DFT results

Rb3LuGe3O9 (P212121) by r2SCAN meta-GGA → volume of the unit cell (64 atoms) 1165 Å³
UO (R-3m) by r2SCAN+U → unit-cell volume (hexagonal axes, 6 atoms) 93.42 Å³